Simulation summary

According to r²SCAN, NiFe(BO3)2 (R-3) has a Curie temperature of 164 K, a mean field temperature of 244 K, a Curie Weiss temperature of 171 K and a magnon bandwidth of 146 meV. According to r²SCAN, Sc2MgZrRh4 (R-3m, no. 166) has an interband ε2 (0.5 eV) of 89, an interband ε2 (0.75 eV) of 49, an interband ε2 (1 eV) of 39, an interband ε2 (1.25 eV) of 31, an interband ε2 (1.5 eV) of 21 and an interband ε2 (2 eV) of 11. According to r²SCAN, NbPt2 (I4/mmm, no. 139) has a density of states within about 0.2 eV of the Fermi level of 0.432 states/eV per atom, a mean Fermi velocity of 5.096 10⁵ m/s, a shear modulus (Hill average) of 76.75 GPa, a Young's modulus (Hill average) of 209.3 GPa, an elastic constant C11 of 305.1 GPa and an elastic constant C12 of 267.2 GPa. According to r2SCAN with HSE06 band edges, O vacancy in BaSiO3 (P212121) (site 4a at 0.24 0.08 0.9, in the growth that favours it most) (remark: further charges may be stable) has a formation energy with Fermi level at valence band top (charge +2) of -6.04 eV, a formation energy with Fermi level at valence band top (charge +1) of -2.00 eV, a formation energy with Fermi level at valence band top (charge 0) of 1.15 eV, a formation energy with Fermi level at valence band top (charge -1) of 7.24 eV and a formation energy with Fermi level at valence band top (charge -2) of 13.98 eV.